Computed values

* InHf4Te8 (R-3m): r²SCAN+rVV10 ΔEf -0.86 eV atom⁻¹
* La5Ge2Bi2 (Cmce, #64): r²SCAN+rVV10 rigidity modulus 15.6 GPa, Young's modulus of elasticity 42.2 GPa, Poisson ratio 0.36, volumetric mass density 7.23 g cm⁻³, K 48.5 GPa, universal anisotropy index (5G_V/GR + KV/KR − 6) 17